Calculated properties

crystal, symmetry, system, functional, remark, result
Rh (111) on a CaF2 (110) substrate, -, -, r2SCAN+rVV10, this method failed a lab check: a work of adhesion's change between two substrates, interfacial cleavage energy 0.620 J/m2; work of adhesion (capped at twice the metal surface energy) 0.619 J/m2; contact angle θ 140 °
cubic SrTiO3, "Pm-3m, #221", O-site vacancy, DD-RSH-CAM, "further charges may be stable; The perfect crystal gains by a distortion that a defect or a carrier set off in another calculation, so it is probably unstable at 0 K, and these numbers are for the undistorted form", (2+/+) defect level above the top of the valence band 4.26 eV; (2+/+) defect level below the bottom of the conduction band 0.00 eV; (+/0) defect level above the top of the valence band 4.26 eV; (+/0) defect level below the bottom of the conduction band 0.00 eV
monoclinic NaBa2ReN4, "P21/m, #11", -, r2SCAN, -, heat of formation -0.9 eV/atom
SrBiS2F, P4/nmm, "Cl on S's site, site 2c at 0.25 0.25 0.81", r2SCAN+rVV10 with HSE06 band edges, "further charges may be stable; By its imaginary polar vibration the perfect crystal would distort at 0 K, and these numbers are for the undistorted form", (+/0) defect level above the top of the valence band 1.22 eV; (+/0) defect level below the bottom of the conduction band 0.00 eV
monoclinic YIn2GeTe4, "P2/m, #10", -, r2SCAN+rVV10, -, single-crystal elastic constant C46 14.4 GPa
Cs4Mg3F10, Cmce, -, r2SCAN, -, dimensionless Fröhlich coupling strength for electrons 4.92; polaronic binding energy of a conduction electron 167 meV; effective mass of the electron polaron 1.9 m_0; Fröhlich polaron coupling constant for holes 21.9; mean longitudinal optical phonon energy 32 meV
cubic AgAlSn, "F-43m, #216", -, PBEsol, doubtful: two programs disagree under PBEsol, ρ(300 K) 15 μΩ cm
monoclinic AgAlTeS, "Cc, #9", -, r2SCAN+rVV10 and r2SCAN, -, piezoelectric stress coefficient e_33 maximized over crystal orientation 0.24 C/m2; largest longitudinal piezoelectric charge coefficient 5.4 pC/N; max. shear d coefficient 11.7 pC/N; hydrostatic charge coefficient d_h (absolute value) 0.6 pC/N; maximum g_33 over all directions 65.6 mV m/N; largest electromechanical coupling k_t² 0.8 %
orthorhombic Ti4AgGa7Al4(010), "Pmmm, #47", -, r2SCAN, -, surface energy 1.6 J/m2
CsRbF3, Cm, -, r2SCAN, -, electron effective mass m* 8.60 m_0
trigonal Mn2Rh3As, "P-3m1, #164", -, vdW-DF-C09, -, cell volume per atom 14 Å^3/atom
CuPbF6, R-3, -, PET-OMat-S (machine-learned potential), -, stiffness matrix element C11 20.12 GPa; stiffness matrix element C12 13.38 GPa; stiffness matrix element C13 21.89 GPa; stiffness matrix element C33 59.14 GPa; stiffness matrix element C44 -7.73 GPa
monoclinic K3BP2(110), "C2/c, #15", 18.5 Å slab, r2SCAN+D3(BJ), doubtful: it includes the strain energy of another functional's geometry, surface energy 0.4 J/m2
NiCu, -, "thin film exposing the (001) face, thickness ≈ 12 Å", PBEsol, -, density of states N(E) averaged over approximately E_F ± 0.2 eV 1.347 states/eV per atom; spin polarisation of the electronic states near the Fermi level -59.03 %; max. atomic spin moment m_s 0.430 Bohr magnetons
Ac(HF)(BF4)2F, P21/m, -, r2SCAN, -, hole effective mass along b 2.5 m_0
monoclinic La2Ni2Ru, "C2/c, #15", -, r2SCAN, -, "ε″ (interband, 0.5 eV) 56; ε″ (interband, 0.75 eV) 34; ε″ (interband, 1 eV) 35; ε″ (interband, 1.25 eV) 34; ε″ (interband, 1.5 eV) 32; ε″ (interband, 2 eV) 29"
B2 RhAl, Pm-3m, Rh 3d5/2 core level, HSE06, -, Fermi-level-referenced binding energy (BE) 305.96 eV
tetragonal PaCo2Ir, "P4/mmm, #123", -, r2SCAN, -, bandgap calculated with spin–orbit coupling (SOC) 0.00 eV
tetragonal Pt5ZnSi, "P4/mmm, #123", -, PBEsol, -, heat of formation -0.5 eV/atom
orthorhombic ordered SnS0.75Te0.25, "Amm2, #38", +0.8% biaxial strain parallel to (100), mBEEF, -, strain-induced change in total energy 0.587 meV atom⁻¹; half-trace of the in-plane stress tensor (compression negative) 0.505 GPa
GaAs, -, Cu–vacancy defect pair (Cu_Ga–V_As), r2SCAN, -, metastable (+/0) defect level above the top of the valence band 0.44 eV; metastable (0/−) defect level above the top of the valence band 0.13 eV; metastable (−/2−) defect level above the top of the valence band 1.05 eV
tetragonal TaCoZn2, "P4mm, #99", -, r2SCAN, -, N(E_F) 0.48 per eV per atom
trigonal ordered MoTe0.5Se1.5, "P3m1, #156", -, r2SCAN+rVV10, -, bulk elastic modulus 48 GPa
rhombohedral Ba7Zr(BO3)6, "R-3, #148", O self-interstitial, r2SCAN with HSE06 band edges, further charges may be stable, unpaired-spin count for q = +1 1; unpaired-spin count for q = 0 0.00; unpaired-spin count for q = -2 0.00
monoclinic IrP2, "P21/c, #14", electrons as charge carriers, r2SCAN + SOC, "The undoped crystal's own electrons and holes change the coefficient by 10 μV/K or more up to 10¹⁸ per cm³ at 600 K and up to 10¹⁹ at 900 K, and the second set's often at heavier doping and lower temperature too. Those values, of which some even have their sign reversed, hang on the gap, and on giving electrons and holes the same relaxation time. r2SCAN usually makes a gap too narrow. HSE06 gives these bands a gap of 1.17 eV", thermoelectric power at room temperature and a carrier density of 1e+18 cm⁻³ -481 uV/K; thermoelectric power at room temperature and a carrier density of 1e+19 cm⁻³ -286 uV/K; thermoelectric power at room temperature and a carrier density of 1e+20 cm⁻³ -115 uV/K; thermoelectric power at room temperature and a carrier density of 1e+21 cm⁻³ -32 uV/K
Ba2Sc2P2O, I4/mmm, -, PBEsol, -, stiffness matrix element C33 18.63 GPa; stiffness matrix element C44 8.27 GPa; Poisson's ratio (Voigt–Reuss–Hill average) 0.221
hexagonal Ti6IrP2, "P-62m, #189", -, r2SCAN, -, principal EFG component V_zz at the P site 0.80 ×10²¹ V/m²; quadrupole asymmetry parameter for phosphorus 0.18
cubic NiBe3, "Pm-3m, #221", -, r2SCAN, -, bulk elastic modulus 159 GPa
P42/mnm TaO2(100) on P63/mmc WSe2(0001), -, -, r2SCAN+rVV10 with HSE06 band edges, this method failed a lab check: a barrier's change between two metals on one substrate, Φ_Bn 0.49 eV; Φ_Bp 0.92 eV
orthorhombic MnAuGa, "Immm, #71", -, r2SCAN, -, N(E_F) 0.25 per eV per atom
orthorhombic Ba3AlS4Br, "Pnma, #62", -, r2SCAN+rVV10 shifted to the HSE06 gap, -, refractive index at 589 nm for light polarized along a 2.18; n_b(589 nm) 2.21; refractive index at 589 nm for light polarized along c 2.17
monoclinic C4H18CaCl2O8, "C2/c, #15", -, r2SCAN+rVV10, -, mean Ca Bader volume 11.5 Å³; mean H Bader volume 3.5 Å³; mean C Bader volume 6.8 Å³; mean O Bader volume 16.4 Å³; mean Cl Bader volume 32.0 Å³